Simulation summary

Q: What does DFT (r2SCAN) give for ordered SnTe0.875Se0.125 in No. 160?
A: The ΔHf is -0.3 eV atom⁻¹.